| Compound | Space group | System | Functional | Remark | Total energy with respect to the I212121-ordered phase [meV/atom] |
|---|---|---|---|---|---|
| CuAlSSe | No. 1 | P1 order with 58% unlike pairs | AM05 | doubtful: it includes the strain energy of another functional's geometry | -0.320 |